{"compound": "Cs₂O (caesium oxide)", "space_group": "Pnma", "method": "r²SCAN", "total magnetic moment per formula unit [Bohr magnetons]": 0.00}
{"compound": "ZnCuNaTe₂", "space_group": "I-4m2", "method": "r²SCAN+rVV10", "magnetic moment per formula unit [μB]": 0.00}
{"compound": "Fe2ZrGa2", "space_group": "I4/mmm", "method": "LDA", "remark": "another spin order may be lower", "net magnetic moment [μB per formula unit]": 4.26}
{"compound": "Rb2PbNpS4", "space_group": "P2/m", "method": "r²SCAN+rVV10", "magnetic moment [μB/formula unit]": 0.00}
{"compound": "In₂Pt₃Sr", "space_group": "P6mm", "method": "r²SCAN", "magnetic moment [μB per formula unit]": 0.00}
{"compound": "Ir₅CoHf₆", "space_group": "P2/m", "method": "r²SCAN", "net moment [μB/formula unit]": 0.00}
{"compound": "CoIrRu", "space_group": "P3m1", "method": "LDA", "remark": "another spin order may be lower", "magnetic moment per formula unit [μB]": 1.39}
{"compound": "MnCoYO₅", "space_group": "P-1", "method": "r²SCAN+U", "remark": "the magnetic order is undecided", "total magnetization [μB per formula unit]": 1.50}
{"compound": "MnGeTe4", "space_group": "C2/m", "method": "r²SCAN", "remark": "another spin order may be lower", "magnetic moment [μB/formula unit]": 2.61}
{"compound": "Sc₂NH", "space_group": "P3m1", "method": "PBEsol", "total magnetic moment per formula unit [Bohr magnetons]": 0.6}
{"compound": "Ba2CoWO6", "space_group": "Fm-3m", "method": "PBEsol", "remark": "other calculations of this phase find no net moment", "total magnetic moment per formula unit [Bohr magnetons]": 3.0}
{"compound": "TlMnFeF6", "space_group": "C2/c", "method": "PBE+U", "magnetic moment [μB per formula unit]": 0.00}